At the r2SCAN level, tetragonal NbMo7 [P4/mmm, tetragonal] shows a (1/ρ)(dρ/dT) at 300 K of 0.38 % per K, a volume resistivity at 77 K of 0.68 μΩ·cm, an electrical resistivity ρ at 300 K of a 8 nm wire oriented along the most favourable of the three axes of 18 μΩ·cm, a current-weighted carrier mean free path ℓ (300 K) of 15 nm, a Drude momentum relaxation time at 300 K of 16 fs and an electronic thermal conductivity κe at 300 K estimated using the Wiedemann-Franz law of 110 W m⁻¹ K⁻¹.
At the PBEsol + SOC level, hexagonal TaIrGa [P-62m, hexagonal] shows a (1/ρ)(dρ/dT) at 300 K of 0.36 % per K, a volume resistivity at 77 K of 9.3 μΩ·cm, an electrical resistivity ρ at 300 K of a 8 nm wire oriented along the most favourable of the three axes of 40 μΩ·cm, a current-weighted carrier mean free path ℓ (300 K) of 4.8 nm, a Drude momentum relaxation time at 300 K of 8.8 fs and an electronic thermal conductivity κe at 300 K estimated using the Wiedemann-Franz law of 13 W m⁻¹ K⁻¹.
According to PBEsol + SOC, L12 ScPt3 has a (1/ρ)(dρ/dT) at 300 K of 0.35 % per K, a volume resistivity at 77 K of 3.0 μΩ·cm, an electrical resistivity ρ at 300 K of a 8 nm wire oriented along the most favourable of the three axes of 27 μΩ·cm, a current-weighted carrier mean free path ℓ (300 K) of 8.5 nm, a Drude momentum relaxation time at 300 K of 14 fs and an electronic thermal conductivity κe at 300 K estimated using the Wiedemann-Franz law of 43 W m⁻¹ K⁻¹.
According to r2SCAN, Mg6Si2N [Fm-3m] has a (1/ρ)(dρ/dT) at 300 K of 0.39 % per K, a volume resistivity at 77 K of 5.1 μΩ·cm, an electrical resistivity ρ at 300 K of a 8 nm wire oriented along the most favourable of the three axes of 64 μΩ·cm, a current-weighted carrier mean free path ℓ (300 K) of 5.5 nm, a Drude momentum relaxation time at 300 K of 9.5 fs and an electronic thermal conductivity κe at 300 K estimated using the Wiedemann-Franz law of 16 W m⁻¹ K⁻¹.
At the r2SCAN level, orthorhombic Tm2NiSn6 [Cmmm, orthorhombic] shows a (1/ρ)(dρ/dT) at 300 K of 0.35 % per K, a volume resistivity at 77 K of 3.2 μΩ·cm, an electrical resistivity ρ at 300 K of a 8 nm wire oriented along the most favourable of the three axes of 26 μΩ·cm, a current-weighted carrier mean free path ℓ (300 K) of 12 nm, a Drude momentum relaxation time at 300 K of 13 fs and an electronic thermal conductivity κe at 300 K estimated using the Wiedemann-Franz law of 43 W m⁻¹ K⁻¹.
At the PBEsol + SOC level, mitrofanovite Pt3Te4 shows a (1/ρ)(dρ/dT) at 300 K of 0.35 % per K, a volume resistivity at 77 K of 3.3 μΩ·cm, an electrical resistivity ρ at 300 K of a 8 nm wire oriented along the most favourable of the three axes of 31 μΩ·cm, a current-weighted carrier mean free path ℓ (300 K) of 12 nm, a Drude momentum relaxation time at 300 K of 15 fs and an electronic thermal conductivity κe at 300 K estimated using the Wiedemann-Franz law of 43 W m⁻¹ K⁻¹.
At the PBEsol + SOC level, orthorhombic Ta2C [Pnnm, orthorhombic] shows a (1/ρ)(dρ/dT) at 300 K of 0.40 % per K, a volume resistivity at 77 K of 4.7 μΩ·cm, an electrical resistivity ρ at 300 K of a 8 nm wire oriented along the most favourable of the three axes of 62 μΩ·cm, a current-weighted carrier mean free path ℓ (300 K) of 9.6 nm, a Drude momentum relaxation time at 300 K of 23 fs and an electronic thermal conductivity κe at 300 K estimated using the Wiedemann-Franz law of 22 W m⁻¹ K⁻¹.
At the r2SCAN level, ZrHg3 [Pm-3m] shows a (1/ρ)(dρ/dT) at 300 K of 0.34 % per K, a volume resistivity at 77 K of 8.5 μΩ·cm, an electrical resistivity ρ at 300 K of a 8 nm wire oriented along the most favourable of the three axes of 50 μΩ·cm, a current-weighted carrier mean free path ℓ (300 K) of 3.4 nm, a Drude momentum relaxation time at 300 K of 5.7 fs and an electronic thermal conductivity κe at 300 K estimated using the Wiedemann-Franz law of 19 W m⁻¹ K⁻¹.
According to r2SCAN, SrAu2 [Imma] has a (1/ρ)(dρ/dT) at 300 K of 0.34 % per K, a volume resistivity at 77 K of 3.6 μΩ·cm, an electrical resistivity ρ at 300 K of a 8 nm wire oriented along the most favourable of the three axes of 27 μΩ·cm, a current-weighted carrier mean free path ℓ (300 K) of 13 nm, a Drude momentum relaxation time at 300 K of 14 fs and an electronic thermal conductivity κe at 300 K estimated using the Wiedemann-Franz law of 47 W m⁻¹ K⁻¹.
According to r2SCAN, hexagonal Ca2CuAl3 [P63/mmc, hexagonal] has a (1/ρ)(dρ/dT) at 300 K of 0.38 % per K, a volume resistivity at 77 K of 2.5 μΩ·cm, an electrical resistivity ρ at 300 K of a 8 nm wire oriented along the most favourable of the three axes of 37 μΩ·cm, a current-weighted carrier mean free path ℓ (300 K) of 11 nm, a Drude momentum relaxation time at 300 K of 17 fs and an electronic thermal conductivity κe at 300 K estimated using the Wiedemann-Franz law of 33 W m⁻¹ K⁻¹.
According to r2SCAN, Sc4AsTe3 [Cmmm] has a (1/ρ)(dρ/dT) at 300 K of 0.36 % per K, a volume resistivity at 77 K of 7.2 μΩ·cm, an electrical resistivity ρ at 300 K of a 8 nm wire oriented along the most favourable of the three axes of 58 μΩ·cm, a current-weighted carrier mean free path ℓ (300 K) of 5.4 nm, a Drude momentum relaxation time at 300 K of 12 fs and an electronic thermal conductivity κe at 300 K estimated using the Wiedemann-Franz law of 16 W m⁻¹ K⁻¹.
According to r2SCAN, tetragonal NiIr8 [I4/mmm, tetragonal] has a (1/ρ)(dρ/dT) at 300 K of 0.36 % per K, a volume resistivity at 77 K of 2.3 μΩ·cm, an electrical resistivity ρ at 300 K of a 8 nm wire oriented along the most favourable of the three axes of 21 μΩ·cm, a current-weighted carrier mean free path ℓ (300 K) of 4.6 nm, a Drude momentum relaxation time at 300 K of 8.6 fs and an electronic thermal conductivity κe at 300 K estimated using the Wiedemann-Franz law of 49 W m⁻¹ K⁻¹.
At the PBEsol + SOC level, orthorhombic CaAuIn2 [Cmcm, orthorhombic] shows a (1/ρ)(dρ/dT) at 300 K of 0.35 % per K, a volume resistivity at 77 K of 3.3 μΩ·cm, an electrical resistivity ρ at 300 K of a 8 nm wire oriented along the most favourable of the three axes of 34 μΩ·cm, a current-weighted carrier mean free path ℓ (300 K) of 13 nm, a Drude momentum relaxation time at 300 K of 16 fs and an electronic thermal conductivity κe at 300 K estimated using the Wiedemann-Franz law of 44 W m⁻¹ K⁻¹.
According to r2SCAN, orthorhombic HoRhGe2 [Immm, orthorhombic] has a (1/ρ)(dρ/dT) at 300 K of 0.35 % per K, a volume resistivity at 77 K of 6.9 μΩ·cm, an electrical resistivity ρ at 300 K of a 8 nm wire oriented along the most favourable of the three axes of 24 μΩ·cm, a current-weighted carrier mean free path ℓ (300 K) of 7.6 nm, a Drude momentum relaxation time at 300 K of 12 fs and an electronic thermal conductivity κe at 300 K estimated using the Wiedemann-Franz law of 20 W m⁻¹ K⁻¹.
According to r2SCAN, Li2AgAl [F-43m] has a (1/ρ)(dρ/dT) at 300 K of 0.39 % per K, a volume resistivity at 77 K of 0.87 μΩ·cm, an electrical resistivity ρ at 300 K of a 8 nm wire oriented along the most favourable of the three axes of 18 μΩ·cm, a current-weighted carrier mean free path ℓ (300 K) of 14 nm, a Drude momentum relaxation time at 300 K of 12 fs and an electronic thermal conductivity κe at 300 K estimated using the Wiedemann-Franz law of 110 W m⁻¹ K⁻¹.
According to r2SCAN, orthorhombic Dy3Cu4Ge4 [Immm, orthorhombic] has a (1/ρ)(dρ/dT) at 300 K of 0.36 % per K, a volume resistivity at 77 K of 3.6 μΩ·cm, an electrical resistivity ρ at 300 K of a 8 nm wire oriented along the most favourable of the three axes of 31 μΩ·cm, a current-weighted carrier mean free path ℓ (300 K) of 16 nm, a Drude momentum relaxation time at 300 K of 23 fs and an electronic thermal conductivity κe at 300 K estimated using the Wiedemann-Franz law of 35 W m⁻¹ K⁻¹.
According to r2SCAN, tetragonal LaRh2P2 [P4/nmm, tetragonal] has a (1/ρ)(dρ/dT) at 300 K of 0.38 % per K, a volume resistivity at 77 K of 7.3 μΩ·cm, an electrical resistivity ρ at 300 K of a 8 nm wire oriented along the most favourable of the three axes of 62 μΩ·cm, a current-weighted carrier mean free path ℓ (300 K) of 3.8 nm, a Drude momentum relaxation time at 300 K of 8.0 fs and an electronic thermal conductivity κe at 300 K estimated using the Wiedemann-Franz law of 13 W m⁻¹ K⁻¹.
According to r2SCAN, orthorhombic TaTe3 [Cmcm, orthorhombic] has a (1/ρ)(dρ/dT) at 300 K of 0.35 % per K, a volume resistivity at 77 K of 12 μΩ·cm, an electrical resistivity ρ at 300 K of a 8 nm wire oriented along the most favourable of the three axes of 37 μΩ·cm, a current-weighted carrier mean free path ℓ (300 K) of 4.5 nm, a Drude momentum relaxation time at 300 K of 8.4 fs and an electronic thermal conductivity κe at 300 K estimated using the Wiedemann-Franz law of 12 W m⁻¹ K⁻¹.
At the r2SCAN level, cubic Ti7TaN8 [Fm-3m, cubic] shows a (1/ρ)(dρ/dT) at 300 K of 0.41 % per K, a volume resistivity at 77 K of 2.1 μΩ·cm, an electrical resistivity ρ at 300 K of a 8 nm wire oriented along the most favourable of the three axes of 26 μΩ·cm, a current-weighted carrier mean free path ℓ (300 K) of 2.9 nm, a Drude momentum relaxation time at 300 K of 3.7 fs and an electronic thermal conductivity κe at 300 K estimated using the Wiedemann-Franz law of 35 W m⁻¹ K⁻¹.